| compound | symmetry | theory | remark | result |
|---|---|---|---|---|
| Er2ZrS5 | Pnma | r2SCAN shifted to the HSE06 gap | 4f levels left out | theoretical blueshift of the absorption onset from the bandgap 0.45 eV; direct-transition absorption onset at α = 10 × 10⁴ cm⁻¹ 3.03 eV; coefficient of direct absorption for 589 nm light 0.049 per μm; photovoltaic efficiency limit of a 0.5 μm film from direct optical transitions 10.5 % |
| RbAmGeS4 | P21 | r2SCAN+rVV10 shifted to the HSE06 gap | - | theoretical blueshift of the absorption onset from the bandgap 0.07 eV; direct-transition absorption onset at α = 10 × 10⁴ cm⁻¹ 2.40 eV; coefficient of direct absorption for 589 nm light 1.2 per μm; photovoltaic efficiency limit of a 0.5 μm film from direct optical transitions 19.0 % |
| Bi7Ru3O18 | Cm | r2SCAN shifted to the HSE06 gap | - | theoretical blueshift of the absorption onset from the bandgap 0.32 eV; direct-transition absorption onset at α = 10 × 10⁴ cm⁻¹ 1.88 eV; coefficient of direct absorption for 589 nm light 23 per μm; photovoltaic efficiency limit of a 0.5 μm film from direct optical transitions 23.4 % |
| Li3FeIrO5 | P-1 | r2SCAN+U shifted to the HSE06 gap | - | theoretical blueshift of the absorption onset from the bandgap 0.02 eV; direct-transition absorption onset at α = 10 × 10⁴ cm⁻¹ 2.03 eV; coefficient of direct absorption for 589 nm light 3.7 per μm; photovoltaic efficiency limit of a 0.5 μm film from direct optical transitions 25.9 % |
| RbInBiH | R3m | r2SCAN+rVV10 shifted to the HSE06 gap | - | theoretical blueshift of the absorption onset from the bandgap 0.02 eV; coefficient of direct absorption for 589 nm light 12 per μm; photovoltaic efficiency limit of a 0.5 μm film from direct optical transitions 13.0 % |
| CsCd2Zn2As3 | P4mm | r2SCAN+rVV10 shifted to the HSE06 gap | - | theoretical blueshift of the absorption onset from the bandgap 0.85 eV; direct-transition absorption onset at α = 10 × 10⁴ cm⁻¹ 2.17 eV; coefficient of direct absorption for 589 nm light 9.5 per μm; photovoltaic efficiency limit of a 0.5 μm film from direct optical transitions 10.5 % |
| Gd4CoCl5 | C2/m | r2SCAN+rVV10 shifted to the HSE06 gap | - | theoretical blueshift of the absorption onset from the bandgap 0.58 eV; direct-transition absorption onset at α = 10 × 10⁴ cm⁻¹ 1.65 eV; coefficient of direct absorption for 589 nm light 18 per μm; photovoltaic efficiency limit of a 0.5 μm film from direct optical transitions 12.7 % |
| CdAu2Br4 | I-42m | r2SCAN+rVV10 shifted to the HSE06 gap | - | theoretical blueshift of the absorption onset from the bandgap 0.02 eV; direct-transition absorption onset at α = 10 × 10⁴ cm⁻¹ 3.49 eV; coefficient of direct absorption for 589 nm light 4.7 per μm; photovoltaic efficiency limit of a 0.5 μm film from direct optical transitions 28.3 % |